First-principles data

r2SCAN predicts that Mg8IrAu2 [C2/m] has a plasma frequency of 5.37 eV, a rms Fermi velocity of 7.71 ×10⁵ m/s, a resistivity times mean free path of 14.0 ×10⁻¹⁶ Ω m², a lowest plasma frequency of 4.45 eV, a highest plasma frequency of 5.92 eV and a resistivity times mean free path along best axis of 11.7 ×10⁻¹⁶ Ω m².